Calculated properties

At the DFT-r2SCAN level, Li2BiIO5 (P3, #143) shows a magnetic moment per formula unit of 0.00 μB. At the DFT-r2SCAN level, CsNaO (Cmcm, #63) shows a magnetic moment per formula unit of 0.00 μB. According to r2SCAN+U, Ni7Ga2O10 (P-3m1, #164) (remark: the magnetic order is undecided) has a magnetic moment per formula unit of 2.00 μB. According to DFT-r2SCAN, Hf2Ti3Ga4 (Cmcm, #63) (remark: the magnetic order is undecided) has a magnetic moment per formula unit of 0.00 μB. At the DFT-r2SCAN level, La2NiBi (Pnma) shows a magnetic moment per formula unit of 0.00 μB. According to DFT-PBE, TaNi3B4 (P63/m, #176) has a magnetic moment per formula unit of 0.00 μB. At the DFT-r2SCAN level, V5Ru2Pt3 (P2/m) shows a magnetic moment per formula unit of 0.04 μB. At the BEEF-vdW level, L21 Co2FeSi shows a magnetic moment per formula unit of 5.51 μB. At the DFT-PBEsol level, MnFeRu6 (Cmcm, #63) shows a magnetic moment per formula unit of 0.00 μB. At the BEEF-vdW level, MgMnCoPt (P-43m, #215) (remark: another spin order may be lower) shows a magnetic moment per formula unit of 4.27 μB. At the DFT (LDA) level, V3CrRu4 (Im-3m, #229) shows a magnetic moment per formula unit of 2.97 μB. According to DFT-r2SCAN, YRu2RhB2 (Cmmm, #65) has a magnetic moment per formula unit of 0.00 μB.